First-principles data

Calculations on Ti$_2$Cu$_3$(001) surface (No. 129) (terminated by Cu over Ti, Cu, Cu and Ti) with r²SCAN yield a site-projected magnetic moment of the outermost Ti atoms of 0.45 μB.
Calculations on Ba$_2$Cu$_2$CrF$_{12}$(001) surface (No. 2) (terminated by F over F) with r²SCAN yield a site-projected magnetic moment of the outermost Cu atoms of 0.86 μB and a site-projected magnetic moment of the outermost Cr atoms of 2.02 μB.